Simulation summary

r2SCAN run on monoclinic Au6MnMg (C2/m, monoclinic) (remark: metallic, and in good metals electrons carry most of the heat) finished: bulk over shear modulus = 4.19, longitudinal sound speed = 3.38 km/s, transverse sound speed = 1.44 km/s, mean sound speed = 1.63 km/s, Debye temperature = 188 K, minimum lattice thermal conductivity = 0.52 W/(m K)
r2SCAN run on tetragonal Fe5Ti4Sc (P4/mmm, tetragonal) (remark: metallic, and in good metals electrons carry most of the heat) finished: bulk over shear modulus = 1.81, longitudinal sound speed = 7.06 km/s, transverse sound speed = 3.98 km/s, mean sound speed = 4.43 km/s, Debye temperature = 560 K, minimum lattice thermal conductivity = 1.5 W/(m K)
r²SCAN+rVV10 run on C32H36FeN4 (P-1) finished: bulk over shear modulus = 2.80, longitudinal sound speed = 3.74 km/s, transverse sound speed = 1.84 km/s, mean sound speed = 2.06 km/s, Debye temperature = 303 K, minimum lattice thermal conductivity = 1.0 W/(m K)
r2SCAN run on Ca5Al5Bi (P-6m2) (remark: metallic, and in good metals electrons carry most of the heat) finished: bulk over shear modulus = 1.75, longitudinal sound speed = 4.88 km/s, transverse sound speed = 2.77 km/s, mean sound speed = 3.08 km/s, Debye temperature = 311 K, minimum lattice thermal conductivity = 0.67 W/(m K)
r2SCAN run on ScNiRhCu (Pmmm) (remark: metallic, and in good metals electrons carry most of the heat) finished: bulk over shear modulus = 2.32, longitudinal sound speed = 5.57 km/s, transverse sound speed = 2.91 km/s, mean sound speed = 3.26 km/s, Debye temperature = 407 K, minimum lattice thermal conductivity = 1.1 W/(m K)
r²SCAN+U run on Ag2NiRhO4 (P2/m) (remark: metallic, and in good metals electrons carry most of the heat) finished: bulk over shear modulus = 3.82, longitudinal sound speed = 5.14 km/s, transverse sound speed = 2.26 km/s, mean sound speed = 2.55 km/s, Debye temperature = 329 K, minimum lattice thermal conductivity = 1.0 W/(m K)
r2SCAN run on tetragonal SnMgTb (I4/mmm, tetragonal) (remark: metallic, and in good metals electrons carry most of the heat) finished: bulk over shear modulus = 1.45, longitudinal sound speed = 4.27 km/s, transverse sound speed = 2.56 km/s, mean sound speed = 2.83 km/s, Debye temperature = 286 K, minimum lattice thermal conductivity = 0.60 W/(m K)
r2SCAN run on rhombohedral Pt6Y2Si (R-3m, rhombohedral) (remark: metallic, and in good metals electrons carry most of the heat) finished: bulk over shear modulus = 2.87, longitudinal sound speed = 4.31 km/s, transverse sound speed = 2.10 km/s, mean sound speed = 2.36 km/s, Debye temperature = 270 K, minimum lattice thermal conductivity = 0.70 W/(m K)